Computed values

At the r2SCAN level, MgCuAgZn (No. 216) shows an imaginary part of the interband dielectric function at 3 eV of 15 and an imaginary part of the interband dielectric function at 5 eV of 2.8. According to r2SCAN, TiTa3C (No. 129) has an atomic volume of 15.2 Å³/atom. According to r2SCAN with HSE06 band edges, an O interstitial (O_i) in NaRhZrO4 (No. 74) has a charge-state transition level (-/0) referenced to the VBM of 1.41 eV, a charge-state transition level (-/0) under the CBM of 1.67 eV, a charge-state transition level (2-/-) referenced to the VBM of 2.00 eV and a charge-state transition level (2-/-) under the CBM of 1.08 eV. At the r2SCAN level, Fe83Mo5P12 glass (remark: a learned potential made the glass) shows a density of 7.502 g/cm³, an average CN of 12.545, an average bond length of 2.592 Å and an energy of formation ΔEf of 0.006 eV atom⁻¹. According to r2SCAN with HSE06's shift, amorphous Si5Se58S37 (remark: a learned potential made the glass) has a n (λ = 1550 nm) of 2.342. According to vdW-DF2, a neutral As vacancy defect (Vac_As) (site 3 of 6) in In5GaAs6 (No. 156) (36-atom supercell, referenced to the pure elements) (remark: doubtful: it includes the strain energy of another functional's geometry) has a formation energy E_f of 0.99 eV. According to r2SCAN, YMg5Sn6 (No. 12) has a real part of the dielectric constant at a wavelength of 633 nm of -6.5 and an Im(ε) at 633 nm of 22. According to r2SCAN, Sc3SnSe2 (No. 71) has an imaginary part of the interband dielectric function at 0.5 eV of 14, an imaginary part of the interband dielectric function at 0.75 eV of 10, an imaginary part of the interband dielectric function at 1 eV of 9.3, an imaginary part of the interband dielectric function at 1.25 eV of 9.5, an imaginary part of the interband dielectric function at 1.5 eV of 11 and an imaginary part of the interband dielectric function at 2 eV of 13. According to HSE06, an interstitial H atom (H_i) in In2TeO6 (No. 150) has a charge-state transition level (0/+) referenced to the VBM of 3.06 eV and a charge-state transition level (0/+) under the CBM of 0.03 eV. At the r2SCAN+SOC level, Cr2Ni9Ga (No. 123) shows a spin magnetisation of 0.31 T. At the r2SCAN level, MgPd2Zn3 (No. 15) shows an absorption cross section per unit volume of a small sphere in water from 400 to 700 nm of 23 μm²/μm³ and an absorption cross section per unit volume of a small sphere in water from 700 to 1350 nm of 3.6 μm²/μm³. According to r2SCAN, Sr2AlSbO6 (No. 225) has an average QTAIM charge of Sr of 1.62 e, an average QTAIM charge of Al of 2.61 e, an average QTAIM charge of Sb of 3.11 e and an average QTAIM charge of O of -1.49 e.